DFT results

[hybrid DFT (HSE06)] Ga3PdPt2LaCa2 in Amm2, orthorhombic: near-Fermi-level density of states (DOS, window half-width ≈ 0.2 eV) = 0.409 states/eV per atom
[DFT (r2SCAN)] SnGa2Ag5 in Immm, orthorhombic: PDOS(EF) of silver 4d orbitals per eV per atom of Ag = 0.053, PDOS(EF) of gallium 4s orbitals per eV per atom of Ga = 0.10, PDOS(EF) of gallium 4p orbitals per eV per atom of Ga = 0.46, PDOS(EF) of tin 5s orbitals per eV per atom of Sn = 0.14, PDOS(EF) of tin 5p orbitals per eV per atom of Sn = 0.34
[DFT (r2SCAN)] Mo2AlAgO8 in C2/c, monoclinic: electric field gradient Vzz at Mo = 4.26 ×10²¹ V/m², electric field gradient asymmetry η at the molybdenum nucleus = 0.40, absolute value of eQV_zz/h at the molybdenum nucleus = 2.26 MHz, highest-frequency Mo NQR line = 0.660 MHz
[DFT (r2SCAN)] Cs3LaN18 in P-1, triclinic: bulk modulus = 22 GPa
[DFT (r2SCAN)] Cr2(CN2)3 in R-3c: thermal pressure coefficient along the a axis at 300 K = 1.3 MPa/K, b-axis thermal pressure coefficient at 300 K = 1.3 MPa/K, compressive thermal stress along c per unit temperature rise in a fixed cell at 300 K = 0.13 MPa/K
[DFT (r2SCAN)] Al2Ga4Mg3 in C2/m, monoclinic: number of 4s electrons per gallium atom in filled states = 1.2, normalized first moment of the occupied Ga 4s projected density of states about EF = -6.72 eV, number of 4p electrons per gallium atom in filled states = 2.8, normalized first moment of the occupied Ga 4p projected density of states about EF = -3.09 eV, number of 3p electrons per aluminum atom in filled states = 2.2, normalized first moment of the occupied Al 3p projected density of states about EF = -4.15 eV
[DFT (r2SCAN)] Ag8Ba2S7 in Pmn21, orthorhombic: electron effective mass m* = 0.49 mₑ
[DFT (r2SCAN)] Sc2EuO4 in Fd-3m, cubic: electric field gradient Vzz at Eu = 0.00 ×10²¹ V/m², electric field gradient Vzz at Sc = -4.03 ×10²¹ V/m², electric field gradient asymmetry η at the scandium nucleus = 0.00, absolute value of eQV_zz/h at the scandium nucleus = 21.5 MHz, highest-frequency Sc NQR line = 4.60 MHz, electric field gradient Vzz at O = -2.49 ×10²¹ V/m²
[r²SCAN with HSE06 band edges] CaTe2O5 in P21/c, monoclinic, Ni substitutional on Te (Ni_Te), Wyckoff position 4e at (0.35, 0.14, 0.49): (4-/2-) defect level above the top of the valence band = 4.14 eV, (4-/2-) defect level below the bottom of the conduction band = 0.57 eV
[DFT (r2SCAN)] Cu5AgRu2 in P4/mmm, tetragonal: near-Fermi-level density of states (DOS, window half-width ≈ 0.2 eV) = 0.492 states/eV per atom
[DFT (r2SCAN)] ZnAgIrLa2(100) slab in P21/m, monoclinic, top layer Zn, then Ag: surface energy = 0.8 J/m²
[DFT (r2SCAN)] IrNi5Ti6 in C2/m, monoclinic: Fermi-level density of states = 0.67 per eV per atom
[optB88-vdW] Al8Ni2Nb in Immm, orthorhombic, +3% equibiaxial strain in (100) (remark: doubtful: the average over energy may be far from the value at the Fermi level itself, and can even change the other way): near-Fermi-level density of states (DOS, window half-width ≈ 0.4 eV) = 0.319 states/eV per atom
[r²SCAN+rVV10] PtBaBr5 in C2/c, monoclinic: electric field gradient Vzz at Ba = -5.41 ×10²¹ V/m², electric field gradient asymmetry η at the barium nucleus = 0.86, absolute value of eQV_zz/h at the barium nucleus = 30.9 MHz, highest-frequency Ba NQR line = 17.3 MHz
[WC] MnCu4ZnInGa in P4/mmm: total magnetic moment per atom = 0.4 μB per atom
[r²SCAN+rVV10] CdPb2Cs3Br9 in P-3m1, trigonal: mh* (ab plane) = 0.68 mₑ, hole mass parallel to the c-axis = 0.50 mₑ